DFT results

Compound & Symmetry & Case & Theory & Longest Y bond length in the first coordination shell [Å] & avg. transverse strain ε_T [%] \\
\hline
K2YBiS4 & P2/m & +2.25% uniaxial strain along [100] & HSE06 & 2.790 & -0.557 \\